r2SCAN+U gives Ba3Mn2O6 (space group I4/mmm) a S_vib(50 K) of 22 J/(mol K), a S_vib(100 K) of 78 J/(mol K), a S_vib(200 K) of 192 J/(mol K), a S_vib(298 K) of 283 J/(mol K), a S_vib(600 K) of 461 J/(mol K) and a S_vib(1000 K) of 598 J/(mol K).
r2SCAN+rVV10 predicts that AsS2 (space group C2) has a S_vib(50 K) of 13.2 J/(mol K), a S_vib(100 K) of 33.9 J/(mol K), a S_vib(200 K) of 69.0 J/(mol K), a S_vib(298 K) of 94.5 J/(mol K), a S_vib(600 K) of 143.7 J/(mol K) and a S_vib(1000 K) of 181.2 J/(mol K).